Bi2CuO4 (kusachiite, P4/ncc, Z = 4) | measured | unit cell volume 424.3 Å³